Q: What does r²SCAN+rVV10 give for NiThI (C2/m)?
A: The n(Ni 3d) per atom summed over filled states is 8.8, the Ni 3d-band center vs. E_F (occupied states) is -2.25 eV, the n(Th 6d) per atom summed over filled states is 2.8, the Th 6d-band center vs. E_F (occupied states) is -2.79 eV, the n(Th 5f) per atom summed over filled states is 0.5 and the Th 5f-band center vs. E_F (occupied states) is -2.23 eV.

Task: estimate the DFT (r2SCAN) result for Er5Ni3Al3Ge4 (Pmmn).
Answer: n(Ge 4s) per atom summed over filled states 1.3, Ge 4s-band center vs. E_F (occupied states) -9.23 eV, n(Ge 4p) per atom summed over filled states 3.1 and Ge 4p-band center vs. E_F (occupied states) -3.16 eV

Q: What does DFT (r2SCAN) give for Sc4MgPd3 (P4/mmm)?
A: The n(Sc 3d) per atom summed over filled states is 1.8, the Sc 3d-band center vs. E_F (occupied states) is -1.94 eV, the n(Pd 4d) per atom summed over filled states is 9.3 and the Pd 4d-band center vs. E_F (occupied states) is -3.59 eV.

Task: estimate the DFT (r2SCAN) result for Zr3Co2NiAl3 (P-62m).
Answer: n(Zr 4d) per atom summed over filled states 3.1, Zr 4d-band center vs. E_F (occupied states) -2.19 eV, n(Co 3d) per atom summed over filled states 7.8, Co 3d-band center vs. E_F (occupied states) -2.00 eV, n(Ni 3d) per atom summed over filled states 8.9 and Ni 3d-band center vs. E_F (occupied states) -2.28 eV

Q: What does r²SCAN+rVV10 give for Tl3CeU2Te6 (C2/m)?
A: The n(U 6d) per atom summed over filled states is 2.1, the n(U 5f) per atom summed over filled states is 3.2, the U 5f-band center vs. VBM (occupied states) is -0.33 eV, the n(Te 5s) per atom summed over filled states is 1.7, the Te 5s-band center vs. VBM (occupied states) is -11.18 eV and the n(Te 5p) per atom summed over filled states is 4.4.

Q: What does DFT (r2SCAN) give for Sc4HfPd5 (P4/mmm)?
A: The n(Sc 3d) per atom summed over filled states is 1.7, the Sc 3d-band center vs. E_F (occupied states) is -2.42 eV, the n(Hf 5d) per atom summed over filled states is 2.9, the Hf 5d-band center vs. E_F (occupied states) is -3.03 eV, the n(Pd 4d) per atom summed over filled states is 9.3 and the Pd 4d-band center vs. E_F (occupied states) is -3.81 eV.

Q: What does r²SCAN+rVV10 give for Cd(PF6)Cl (P1)?
A: The n(F 2p) per atom summed over filled states is 5.6 and the F 2p-band center vs. VBM (occupied states) is -4.04 eV.

Q: What does r²SCAN+rVV10 give for Cs2UO2Cl4 (C2/m)?
A: The n(Cs 5p) per atom summed over filled states is 6.0, the Cs 5p-band center vs. VBM (occupied states) is -5.79 eV, the n(U 6d) per atom summed over filled states is 1.8, the U 6d-band center vs. VBM (occupied states) is -2.64 eV, the n(U 5f) per atom summed over filled states is 2.7 and the U 5f-band center vs. VBM (occupied states) is -1.58 eV.

Task: estimate the DFT (r2SCAN) result for Rb2Gd4Ag4S9 (C2/m).
Answer: n(Rb 4p) per atom summed over filled states 6.0, Rb 4p-band center vs. VBM (occupied states) -10.55 eV, n(Ag 4d) per atom summed over filled states 9.8, Ag 4d-band center vs. VBM (occupied states) -3.62 eV, n(Gd 5d) per atom summed over filled states 1.8 and n(Gd 4f) per atom summed over filled states 7.1

Q: What does r²SCAN+rVV10 give for BaSnS3 (C2/c)?
A: The n(Ba 5p) per atom summed over filled states is 6.0, the Ba 5p-band center vs. VBM (occupied states) is -12.51 eV, the n(Sn 5s) per atom summed over filled states is 1.2, the Sn 5s-band center vs. VBM (occupied states) is -7.99 eV, the n(Sn 5p) per atom summed over filled states is 2.0 and the n(S 3p) per atom summed over filled states is 4.9.

Q: What does r²SCAN+rVV10 give for C21H16ClNO (P-1)?
A: The n(N 2p) per atom summed over filled states is 3.7, the N 2p-band center vs. VBM (occupied states) is -6.24 eV, the n(Cl 3p) per atom summed over filled states is 5.1 and the Cl 3p-band center vs. VBM (occupied states) is -3.56 eV.

Task: estimate the DFT (r2SCAN) result for SrMgAgAu (R3m).
Answer: n(Ag 4d) per atom summed over filled states 9.9, Ag 4d-band center vs. E_F (occupied states) -5.22 eV, n(Au 5d) per atom summed over filled states 9.8 and Au 5d-band center vs. E_F (occupied states) -4.84 eV

Task: estimate the DFT (r2SCAN) result for LaCo2PN (Cmcm).
Answer: n(La 5d) per atom summed over filled states 1.9, La 5d-band center vs. E_F (occupied states) -3.34 eV, n(La 4f) per atom summed over filled states 0.3, La 4f-band center vs. E_F (occupied states) -2.18 eV, n(Co 3d) per atom summed over filled states 7.7 and Co 3d-band center vs. E_F (occupied states) -2.42 eV

Q: What does DFT (r2SCAN) give for Ba2Mg3In4Ga (P-4m2)?
A: The n(Ga 4s) per atom summed over filled states is 1.2, the Ga 4s-band center vs. E_F (occupied states) is -6.11 eV, the n(Ga 4p) per atom summed over filled states is 2.4 and the Ga 4p-band center vs. E_F (occupied states) is -2.64 eV.

Q: What does r²SCAN+rVV10 give for Rb3U3NpS8 (R-3m)?
A: The n(Rb 4p) per atom summed over filled states is 6.0, the Rb 4p-band center vs. E_F (occupied states) is -12.36 eV, the n(U 6d) per atom summed over filled states is 2.1, the n(U 5f) per atom summed over filled states is 3.0, the U 5f-band center vs. E_F (occupied states) is -0.89 eV and the n(Np 6d) per atom summed over filled states is 2.0.

Task: estimate the DFT (r2SCAN) result for Sr2Pd6InSb (C2/m).
Answer: n(Sb 5s) per atom summed over filled states 1.6, Sb 5s-band center vs. E_F (occupied states) -10.20 eV, n(Sb 5p) per atom summed over filled states 3.6 and Sb 5p-band center vs. E_F (occupied states) -3.54 eV